1. Mg6CdZnO8 (space group P2/m, No. 10), +1.5% biaxial strain in the (010) plane, other dimensions held: WC calculated E_g 2.53 eV